First-principles data

Compound	Theory	Unit-cell volume [Å³]	Number of atoms in the cell
full-Heusler MnFe2Si	SCAN	168.5	16